DFT results

compound & space group & system & functional & theoretical band gap [eV] & experiment \\
\hline
RaHfF$_6$ & R$\bar{3}$, no. 148 & - & GW (G0W0 from r2SCAN) & 11.7 & - \\
zinc-blende BP & - & under 10 GPa & HSE06@PBE & 1.9 & BP (adamantine, F-43m) at ambient pressure: band gap = 2.0 eV (300 K) \\
RuPo2 & Pa-3 & - & hybrid DFT (HSE06) & 0.6 & - \\
CuZnCl$_4$ & P$\bar{4}$m2, no. 115 & -0.75% biaxial strain parallel to (001) & PBE+D3(BJ) & 0.0 & - \\
MoGaAl4 & P6322 & no spin & DFT (r2SCAN) & 0.0 & - \\
Pb$_3$Ge$_3$Si$_4$ & Cm, no. 8 & - & DFT (PBEsol) & 0.0 & - \\
PbCdSSe & Amm2 & - & hybrid DFT (HSE06) & 0.0 & - \\
Hf7O10F8 & Pc & - & hybrid DFT (HSE06) & 5.8 & - \\
Li$_2$Th(CN$_2$)$_3$ & R$\bar{3}$c, no. 167 & - & hybrid DFT (HSE06) & 5.0 & - \\
Cs2TlIrBr6 & Fm-3m & - & hybrid DFT (HSE06) & 2.7 & - \\
ZnPt & P$\bar{6}$m2, no. 187 & constrained to the LiPt lattice & PW91 & 0.0 & - \\
Na$_3$ScF$_6$ & Fm$\bar{3}$m, no. 225 & - & hybrid DFT (HSE06) & 7.9 & - \\
Tl$_2$CaO$_4$ & Cmcm, no. 63 & - & hybrid DFT (HSE06) & 1.0 & - \\
Ba$_2$TeI$_2$ & R$\bar{3}$m, no. 166 & - & hybrid DFT (HSE06) & 3.4 & - \\
CsLa$_2$I$_5$ & P4/mbm, no. 127 & - & hybrid DFT (HSE06) & 0.7 & - \\
LuCl$_3$ & R$\bar{3}$, no. 148 & - & DD-r2SCANH with spin-orbit coupling & 8.3 & - \\